- NaAlSiS4 in Cmcm: r2SCAN electron effective mass m* 0.42 m_e